Calculated properties

Ba7MgTa32O88 in P312 was studied in r2SCAN meta-GGA, where its unit cell volume equals 1705 Å³, its number of formula units Z equals 1 and its volume per atom equals 13.32 Å³. Within PET-OMAD-S (machine-learned potential), Cd2Hg2SSe3 in P3m1 is found to have a cell volume V of 220.7 Å³ and a number of atoms in the cell of 8.